First-principles data

When CoAu2Mo2Te5 (space group P21/m, monoclinic) is calculated with r2SCAN+rVV10, the unit cell volume is 1844 Å³ and the number of formula units Z is 8.

We ran DFT (r2SCAN) on MgTiAg4 (space group Cmmm, orthorhombic) and found that its unit cell volume (Z = 2) is 205.3 Å³.

When CdSbS2Br (space group C2/m) is calculated with r2SCAN+D4, the unit cell volume (Z = 4) is 494.0 Å³.

When In3GaSe3S (space group Cm, monoclinic) is calculated with r2SCAN+D3(BJ), the unit cell volume is 440.4 Å³ and the number of atoms in the cell is 16.

We ran DFT (PBEsol) on Ti2RuRhCo2Al2 (space group P-4m2) and found that its unit cell volume (8 atoms) is 102.8 Å³ and its volume per atom is 12.85 Å³.

When Mg2ZnO3 (space group P21/m, monoclinic) is calculated with DFT (LDA), the unit cell volume is 109.8 Å³, the number of atoms in the cell is 12 and the volume per atom is 9.148 Å³.

When W2STe3 (space group Cm, monoclinic) is calculated with vdW-DF2, the unit cell volume (12 atoms) is 323.5 Å³.

We ran DFT (r2SCAN) on Ru2TlP2 (space group I4/mmm, tetragonal) and found that its unit cell volume is 207.9 Å³ and its number of formula units Z is 2.

We ran PET-OMAD-S+D3(BJ) (machine-learned potential) on Mg4CdS5 (space group I-4m2, tetragonal) and found that its unit cell volume is 445.8 Å³ and its number of formula units Z is 2.

When HfTiGe2Te8 (space group Cm, monoclinic) is calculated with rVV10, the unit cell volume is 721.4 Å³, the number of atoms in the cell is 24 and the volume per atom is 30.06 Å³.

When FrKLaAgCl6 (space group F-43m) is calculated with SCAN, the unit cell volume is 1298 Å³ and the number of formula units Z is 4.

We ran PET-MAD-S 1.6 (machine-learned potential) on ScTe (space group P63/mmc, hexagonal) and found that its unit cell volume (8 atoms) is 203.3 Å³ and its volume per atom is 25.41 Å³.